Computed values

Within r²SCAN+DMFT at 600 K with J = 0.5 eV and a fixed double counting, Mn3Co4Ga (I4/mmm) (j: 0.5, double counting: fixed, bands: r2scan, kelvin: 600) is found to have a change in resistivity ρ on lowering the assumed scattering rate from Γ to Γ/10 of 12 %, a S²σ (paramagnetic, DMFT, T = 600 K) of 1.6 μW/(cm K²) and a κ$_{el}$ (DMFT, PM phase, T = 600 K) of 14.7 W/mK.